| compound | space group | theory | result |
|---|---|---|---|
| FeRh4Ir | Pmmm | DFT (r2SCAN) | nearest neighbours (Rh–Rh) 2.63 Å; nearest neighbours (Fe–Rh) 2.66 Å; nearest neighbours (Rh–Ir) 2.68 Å |
| tetragonal PtY5Te4 | I4/mmm | r²SCAN+rVV10 | nearest neighbours (Y–Pt) 2.67 Å; nearest neighbours (Y–Te) 3.06 Å |